r2SCAN run on UCu2Si2(103) surface [I4/mmm], Cu-terminated, with Si beneath finished: specific surface energy = 1.47 J m⁻²
r2SCAN run on Fe2MoAl [Fm-3m], (111) surface, ending in half a plane of Al over Fe finished: specific surface energy = 2.63 J m⁻²